DFT results

1. BiGeSbO<sub>6</sub> (P-31c, No. 163): r²SCAN mean LO phonon frequency ω<sub>LO</sub> 57 meV
2. CoPSe (Pbca, No. 61): r²SCAN mean LO phonon frequency ω<sub>LO</sub> 49 meV
3. Sr<sub>3</sub>Si<sub>2</sub>As<sub>4</sub> (C2/c, No. 15): r2SCAN+rVV10 and r2SCAN mean LO phonon frequency ω<sub>LO</sub> 24 meV
4. InAlSeS2 (Cmc21): r2SCAN+rVV10 and r2SCAN mean LO phonon frequency ω<sub>LO</sub> 35 meV